Calculated properties

compound	symmetry	system	experiment	method	remark	result
tetragonal Sr₆PbFe₄O₁₀Br₄Cl₂	P4̄m2	-	-	HSE06 with spin-orbit coupling where it matters, at 300 K	without spin-orbit coupling	hole density-of-states effective mass (HSE06) 0.87 m_e
chalcopyrite MgGeP₂	-	under biaxial strain of +1% in the (001) plane	-	r2SCAN	-	threshold energy for strong absorption (10 per micrometer) 2.510 eV; spectral reflectance at 589 nm 31.00 %; refractive index at a wavelength of 589 nm 3.512; optical constant k at λ = 589 nm 0.003; refractive index at a wavelength of 193 nm 1.742; optical constant k at λ = 193 nm 2.450
monoclinic Pd₄PtBi₂	C2/m	-	-	r2SCAN	-	46 component of the elastic stiffness tensor in Voigt notation -9.1 GPa
monoclinic YP₅	P2₁/m	-	-	r2SCAN	-	convex hull distance ΔE_hull 0.0 meV/atom; cohesive energy 4.16 eV atom⁻¹; calculated density 3.30 g/cm^3
rhombohedral Zr₆ON	R32	-	-	r2SCAN	metallic, and in good metals electrons carry most of the heat	electronic contribution to the thermal conductivity at 300 K (Wiedemann–Franz law) 4.8 W/m·K; K/G 2.11; longitudinal sound velocity vL 5.86 km/s; transverse sound velocity 3.16 km/s; Debye-averaged speed of sound 3.53 km/s; ΘD 400 K; amorphous limit of the lattice thermal conductivity 0.98 W/m·K
Gd2MoO6	C2/c	-	-	r2SCAN	-	volume per atom 13.2 Å³ per atom
α-Co	P6₃/mmc	-	a = 2.507, c = 4.069 Å (293 K)	PBEsol	-	cell parameter a 2.457 Å; c 3.968 Å
trigonal NaTlPbCl₆	P3̄1c	-	-	r2SCAN+rVV10	-	convex hull distance ΔE_hull 32 meV/atom; cohesive energy 2.96 eV atom⁻¹; calculated density 4.29 g/cm^3; formation energy with SOC -1.306 eV atom⁻¹
orthorhombic Sr₃Ni₂As₃	Cmcm	-	-	r2SCAN	-	reflectance at 450 nm 29 %; reflectance at 550 nm 44 %; reflectance at 633 nm 46 %; reflectance at 650 nm 47 %
monoclinic YBiO₃	C2/c	-	-	r2SCAN	-	avg. on-site spring constant k of Y 224 N/m; avg. on-site spring constant k of Bi 247 N/m; avg. on-site spring constant k of O 153 N/m
TiMo2Ga	P4/mmm	-	-	HSE06	-	density of states N(E) averaged over approximately EF ± 0.2 eV 0.424 states/eV per atom
orthorhombic Rb₂NaFeBr₆	Immm	ferromagnetic alignment	-	LDA+U	-	largest local spin magnetic moment μ_spin 3.990 μB